Simulation summary

## Fe5Pt4 (I4/mmm)
r²SCAN results
conventional cell volume (Z = 2): 248.2 Å³
volume per atom: 13.79 Å³

## A15 AlMo3
r²SCAN results
unit cell volume: 121.3 Å³
number of atoms in the cell: 8
volume per atom: 15.16 Å³

## (NH4)6Zn6RhF21 (R-3)
r2SCAN+rVV10 results
volume of the unit cell (hexagonal axes, 174 atoms): 1409 Å³

## Ti (Im-3m)
GGA-PBE results
unit-cell volume (2 atoms): 34.49 Å³
volume per atom: 17.24 Å³

## F3HHf2Te2 (Fmmm)
GGA-PBEsol results
volume of the unit cell: 721.0 Å³
number of formula units Z: 4
volume per atom: 22.53 Å³

## La3O6Y (P3m1)
DFT-LDA results
unit-cell volume (Z = 1): 150.8 Å³

## ordered Rb2S0.5Se0.5 (P4/mmm)
SevenNet-0 (machine-learned potential) results
cell volume V: 254.9 Å³
number of atoms in the cell: 6
volume per atom: 42.48 Å³

## Fe4AlGaO8 (F-43m)
GGA-PBEsol results
unit-cell volume: 573.7 Å³
number of formula units Z: 4

## tetragonal SrTiO3 (I4/mcm)
r2SCAN+rVV10 results
cell volume: 236.4 Å³
number of atoms in the cell: 20

## AgSnZr6 (Pm-3)
r²SCAN results
unit cell volume (8 atoms): 174.4 Å³

## CCr2Rh2 (R-3m)
r²SCAN results
cell volume (hexagonal axes): 169.9 Å³
number of formula units Z: 3
volume per atom: 11.33 Å³

## Mn2Se3 (P-3m1)
r2SCAN+rVV10 results
volume of the conventional unit cell: 105.1 Å³
number of atoms in the cell: 5